HSE06 + spin-orbit coupling predicts that holes in In3GaO6 (indium gallium oxide) [#206] has a S at carrier concentration 1e+18 cm⁻³ and T = 300 K of 768 uV/K, a S at carrier concentration 1e+19 cm⁻³ and T = 300 K of 570 uV/K, a S at carrier concentration 1e+20 cm⁻³ and T = 300 K of 372 uV/K and a S at carrier concentration 1e+21 cm⁻³ and T = 300 K of 177 uV/K.
DFT-HSE06 gives double perovskite Ca2CoWO6 (ferromagnetic order) a calculated VBM–CBM gap of 3.1 eV.
DFT-r2SCAN gives Ag3Hg2In3Te8 (silver mercury indium telluride) [#81] a clamped-ion permittivity ε_∞ computed with the r2SCAN functional of 11.26.
DFT-HSE06 gives Cl at an interstitial site in melt-quenched amorphous Zr33.33O66.67 (at.%) (mean across sites, Fermi energy at the valence band edge, with molecular Cl2 as the reference state) (remark: this method failed its lab check; a learned potential made the glass) a formation energy E^f[X^q] at q = +1 of -0.28 eV, a formation energy E^f[X^q] at q = 0 of 1.89 eV and a formation energy E^f[X^q] at q = -1 of 3.26 eV.
r2SCAN+rVV10 with HSE06 band edges gives antisite Mg on the Ga sublattice in Mg2Ga2SeS4 [#164] (in the growth environment that most promotes this defect) a formation energy with the Fermi level at midgap of -0.15 eV.
DFT-r2SCAN predicts that Pb4ZrTi3O12 (lead zirconium titanium oxide) [#107] has a modulus of elasticity in shear of 43 GPa and a Young's modulus E of 110 GPa.
DFT-r2SCAN predicts that intermetallic Fe3Co4 [#148] has a modulus of elasticity in shear of 103 GPa and a Young's modulus E of 263 GPa.
HSE06+D3(BJ) predicts that Ge substituting for S in 1T-NbS2 [P-3m1] (1 in 18) (remark: doubtful: this method may have relaxed the cell to another structure than the given one) has an electronic DOS in a window of about ±0.4 eV centered on the Fermi energy of 0.303 states/eV per atom.
r2SCAN+rVV10 with HSE06 band edges gives a Cl-for-O substitution in V2O5 (vanadium oxide) [#63] (8f (0, 0.04, 0.12)) an unpaired electron count at charge +1 of 0.00 and an unpaired electron count at charge 0 of 1.
r2SCAN with HSE06 band edges predicts that an Al-for-Ge substitution in Ge3SiO8 [#154] (Wyckoff site 3a, x = 0.27, y = 0, z = 2/3) (remark: further charges may be stable) has an ε(0/-1) − E_v of 2.29 eV and an E_c − ε(0/-1) of 3.56 eV.
r2SCAN+rVV10 predicts that AsOF3 [#1] has an electron effective mass at 2° from the a axis of 0.48 m_0, a m_e* at 7° from the (010) plane normal of 0.96 m_0 and an electron effective mass at 7° from the c axis of 1.0 m_0.
DFT-r2SCAN gives RaSr4Ti5O15 (radium strontium titanium oxide) [#123] a ΔH_f of -3.4 eV atom⁻¹.